DFT results

We ran r2SCAN+rVV10 on SeF (P1) and found that its energy above hull (E$_{hull}$) is 33 meV per atom, its crystal binding energy relative to isolated atoms is 2.91 eV/atom and its D$_{calc}$ is 3.98 g/cm^3.
We ran r²SCAN on LaAcN2 (R-3m) and found that its energy above hull (E$_{hull}$) is 22 meV per atom, its crystal binding energy relative to isolated atoms is 5.65 eV/atom, its D$_{calc}$ is 8.22 g/cm^3 and its SOC-corrected formation energy is -1.390 eV/atom.
We ran r²SCAN on tetragonal NaAgC$_2$ (P4/mmm) and found that its energy above hull (E$_{hull}$) is 396 meV per atom, its crystal binding energy relative to isolated atoms is 4.43 eV/atom and its D$_{calc}$ is 3.50 g/cm^3.
When orthorhombic Cs$_2$RbPO$_4$ (Imm2) is calculated with r²SCAN, the energy above hull (E$_{hull}$) is 37 meV per atom, the crystal binding energy relative to isolated atoms is 4.42 eV/atom and the D$_{calc}$ is 4.27 g/cm^3.
We ran r2SCAN+rVV10 on monoclinic Sr$_6$Te$_3$SeS$_2$ (C2/m) and found that its energy above hull (E$_{hull}$) is 35 meV per atom, its crystal binding energy relative to isolated atoms is 4.55 eV/atom, its D$_{calc}$ is 4.49 g/cm^3 and its SOC-corrected formation energy is -2.208 eV/atom.
We ran r2SCAN+rVV10 on orthorhombic Ba$_2$BiInTe$_5$ (Cmc2$_1$) and found that its energy above hull (E$_{hull}$) is 0.0 meV per atom, its crystal binding energy relative to isolated atoms is 3.64 eV/atom, its D$_{calc}$ is 6.20 g/cm^3 and its SOC-corrected formation energy is -1.146 eV/atom.
We ran r²SCAN on orthorhombic Ca$_2$MnGaS$_5$ (Cmc2$_1$) and found that its energy above hull (E$_{hull}$) is 70 meV per atom, its crystal binding energy relative to isolated atoms is 4.30 eV/atom and its D$_{calc}$ is 3.22 g/cm^3.
When CsRbPdH2 (R3m) is calculated with r2SCAN+rVV10, the energy above hull (E$_{hull}$) is 28 meV per atom, the crystal binding energy relative to isolated atoms is 2.42 eV/atom and the D$_{calc}$ is 3.64 g/cm^3.
When KAlS4 (P-1) is calculated with r2SCAN+rVV10, the energy above hull (E$_{hull}$) is 80 meV per atom, the crystal binding energy relative to isolated atoms is 3.77 eV/atom and the D$_{calc}$ is 2.14 g/cm^3.
We ran r2SCAN+rVV10 on cubic K$_3$PS$_3$ (P2$_1$3) and found that its energy above hull (E$_{hull}$) is 15 meV per atom, its crystal binding energy relative to isolated atoms is 3.36 eV/atom and its D$_{calc}$ is 2.06 g/cm^3.
When Na3Ac3US8 (R-3m) is calculated with r2SCAN+rVV10, the energy above hull (E$_{hull}$) is 77 meV per atom, the crystal binding energy relative to isolated atoms is 5.06 eV/atom, the D$_{calc}$ is 4.95 g/cm^3 and the SOC-corrected formation energy is -2.028 eV/atom.
When monoclinic C$_2$H$_4$NaO$_6$P (P2/c) is calculated with r2SCAN+rVV10, the energy above hull (E$_{hull}$) is 97 meV per atom, the crystal binding energy relative to isolated atoms is 4.72 eV/atom and the D$_{calc}$ is 2.10 g/cm^3.
We ran r2SCAN+U on Fe2Pd(P2O7)2 (P21/c) and found that its energy above hull (E$_{hull}$) is 0.0 meV per atom and its D$_{calc}$ is 3.40 g/cm^3.
When monoclinic Li$_2$MgRuO$_4$ (P2/m) is calculated with r²SCAN, the energy above hull (E$_{hull}$) is 16 meV per atom, the crystal binding energy relative to isolated atoms is 4.83 eV/atom and the D$_{calc}$ is 4.58 g/cm^3.
When monoclinic Rb$_2$(PF$_6$)F$_2$ (C2/m) is calculated with r²SCAN, the energy above hull (E$_{hull}$) is 62 meV per atom, the crystal binding energy relative to isolated atoms is 3.78 eV/atom and the D$_{calc}$ is 2.96 g/cm^3.
When MgTa2Ir3Sb3 (Cc) is calculated with r²SCAN, the energy above hull (E$_{hull}$) is 0.0 meV per atom, the crystal binding energy relative to isolated atoms is 5.84 eV/atom, the D$_{calc}$ is 12.27 g/cm^3 and the SOC-corrected formation energy is -0.649 eV/atom.
We ran r2SCAN+U on tetragonal Na$_2$CaUF$_8$ (I$\bar{4}$m2) and found that its energy above hull (E$_{hull}$) is 9 meV per atom and its D$_{calc}$ is 4.84 g/cm^3.
We ran r²SCAN on monoclinic Ca$_{11}$Al$_{14}$O$_{32}$ (C2) and found that its energy above hull (E$_{hull}$) is 14 meV per atom, its crystal binding energy relative to isolated atoms is 6.18 eV/atom and its D$_{calc}$ is 2.56 g/cm^3.
When rhombohedral LiPb$_2$InBr$_6$ (R3) is calculated with r2SCAN+rVV10, the energy above hull (E$_{hull}$) is 72 meV per atom, the crystal binding energy relative to isolated atoms is 3.00 eV/atom, the D$_{calc}$ is 5.06 g/cm^3 and the SOC-corrected formation energy is -1.005 eV/atom.
When orthorhombic SrGdCuSe$_2$S (Cmcm) is calculated with r²SCAN, the energy above hull (E$_{hull}$) is 0.0 meV per atom, the crystal binding energy relative to isolated atoms is 4.79 eV/atom and the D$_{calc}$ is 5.84 g/cm^3.
When monoclinic Cd(VO)$_2$(PO$_4$)$_2$ (P2$_1$/c) is calculated with r2SCAN+U, the energy above hull (E$_{hull}$) is 0.0 meV per atom and the D$_{calc}$ is 4.08 g/cm^3.
We ran r2SCAN+rVV10 on tetragonal Hg$_2$GeS$_4$ (I$\bar{4}$2m) and found that its energy above hull (E$_{hull}$) is 15 meV per atom, its crystal binding energy relative to isolated atoms is 2.84 eV/atom, its D$_{calc}$ is 5.78 g/cm^3 and its SOC-corrected formation energy is -0.302 eV/atom.
We ran r²SCAN on cesium rubidium molybdenum oxide (Cs₃RbMo₂O₈) (P3̄m1, trigonal) and found that its energy above hull (E$_{hull}$) is 1 meV per atom, its crystal binding energy relative to isolated atoms is 4.91 eV/atom and its D$_{calc}$ is 4.22 g/cm^3.
When layered lithium trititanate is calculated with r²SCAN, the energy above hull (E$_{hull}$) is 20 meV per atom, the crystal binding energy relative to isolated atoms is 6.17 eV/atom and the D$_{calc}$ is 3.43 g/cm^3.